{"compound": "Cd5Pb3Te8", "space_group": "Cm", "method": "PBE", "cell volume [Å³]": 1197, "number of atoms in the cell": 32, "volume per atom [Å³]": 37.42}
{"compound": "I₂Cl", "space_group": "C2", "method": "rVV10", "unit cell volume (Z = 4) [Å³]": 446.5}
{"compound": "MoWO₆", "space_group": "P4/mmm", "method": "PBEsol", "cell volume V [Å³]": 109.2, "number of formula units Z": 1}
{"compound": "strontium superoxide", "space_group": "C2/c", "method": "HSE06", "volume of the unit cell [Å³]": 256.9, "number of atoms in the cell": 20, "volume per atom [Å³]": 12.85}
{"compound": "stishovite (silicon(IV) oxide)", "method": "BKS (force field)", "unit cell volume (6 atoms) [Å³]": 45.75}
{"compound": "P₂Te₃", "space_group": "C2/m", "method": "LDA", "unit cell volume [Å³]": 252.2, "number of formula units Z": 2}
{"compound": "cobalt monoaluminide", "space_group": "P2₁3", "method": "PET-OMat-S (machine-learned potential)", "conventional cell volume [Å³]": 96.98, "number of formula units Z": 4}
{"compound": "RhTi₆Te₂", "space_group": "P6̄2m", "method": "SCAN", "cell volume V [Å³]": 159.0, "number of atoms in the cell": 9}
{"compound": "InBa₂F₇", "space_group": "P2₁/c", "method": "r2SCAN", "unit-cell volume [Å³]": 642.8, "number of formula units Z": 4}
{"compound": "TlAuAs", "space_group": "P2₁/c", "method": "r²SCAN+rVV10", "cell volume V [Å³]": 289.8, "number of formula units Z": 4}
{"compound": "ZrSi2-type hafnium disilicide", "method": "PBEsol", "unit cell volume (12 atoms) [Å³]": 190.3}
{"compound": "CoYSi₂", "space_group": "Cmcm", "method": "r2SCAN", "cell volume [Å³]": 257.6, "number of atoms in the cell": 16}
{"compound": "Zn₂SiTe₄", "space_group": "I4̄2m", "method": "MACE-MPA-0 (machine-learned potential)", "conventional cell volume (14 atoms) [Å³]": 436.5}
{"compound": "orthorhombic beryllium silicon nitride", "method": "HSE06", "cell volume V (16 atoms) [Å³]": 132.5, "volume per atom [Å³]": 8.280}
{"compound": "β-MoGe2", "space_group": "I4/mmm", "method": "PBEsol", "unit cell volume (Z = 2) [Å³]": 88.98}
{"compound": "PtCa₂O₄", "space_group": "P6̄2m", "method": "HSE06", "cell volume [Å³]": 254.5, "number of atoms in the cell": 21, "volume per atom [Å³]": 12.12}
{"compound": "Mo₂PrKO₈", "space_group": "C2/c", "method": "r2SCAN", "volume of the unit cell (48 atoms) [Å³]": 685.4, "volume per atom [Å³]": 14.28}
{"compound": "AlGaIn₂O₆", "space_group": "P6̄m2", "method": "MACE-MPA-0 (machine-learned potential)", "unit cell volume (10 atoms) [Å³]": 116.3}
{"compound": "ScGeSe2I", "space_group": "I-4m2", "method": "LDA", "unit cell volume (10 atoms) [Å³]": 288.0}
{"compound": "PdPtSi", "space_group": "F4̄3m", "method": "LDA", "cell volume (Z = 4) [Å³]": 178.6}
{"compound": "pyrite-type ruthenium oxide", "method": "revPBE", "volume of the unit cell [Å³]": 117.6, "number of atoms in the cell": 12, "volume per atom [Å³]": 9.800}
{"compound": "Zn₂MgS₃", "space_group": "P3m1", "method": "rSCAN", "unit-cell volume (Z = 1) [Å³]": 122.8, "volume per atom [Å³]": 20.46}
{"compound": "MgAu₂GeS₃Se", "space_group": "Cm", "method": "r2SCAN", "cell volume V [Å³]": 369.1, "number of atoms in the cell": 16}
{"compound": "TeSe", "space_group": "P4/mmm", "method": "PBEsol", "unit-cell volume (Z = 1) [Å³]": 53.07, "volume per atom [Å³]": 26.54}
{"compound": "gahnite (zinc aluminate)", "method": "r2SCAN", "cell volume [Å³]": 527.3, "number of formula units Z": 8, "volume per atom [Å³]": 9.416}
{"compound": "WSn₃S₂Se₃", "space_group": "P3m1", "method": "r²SCAN+rVV10", "volume of the unit cell [Å³]": 216.6, "number of formula units Z": 1}
{"compound": "ordered Hf₁.₅Ti₀.₅Pb", "space_group": "Fmm2", "method": "WC", "unit cell volume (24 atoms) [Å³]": 525.8}
{"compound": "Ag7CoCr8Zr8S32", "space_group": "Fmm2", "method": "r2SCAN", "cell volume [Å³]": 4558, "number of formula units Z": 4}
{"compound": "PtPb3Se3Te", "space_group": "P4/mmm", "method": "PET-OMat-S (machine-learned potential)", "cell volume (Z = 1) [Å³]": 222.5, "volume per atom [Å³]": 27.82}
{"compound": "SnNaP", "space_group": "P6₃mc", "method": "r²SCAN+rVV10", "cell volume V (6 atoms) [Å³]": 150.8}
{"compound": "Al₄PAs₂Sb", "space_group": "Amm2", "method": "PBEsol+D3(BJ)", "cell volume V (16 atoms) [Å³]": 375.4}
{"compound": "Bi₆MnMg₁₀Te₂", "space_group": "P3m1", "method": "r²SCAN+rVV10", "conventional cell volume (19 atoms) [Å³]": 541.1}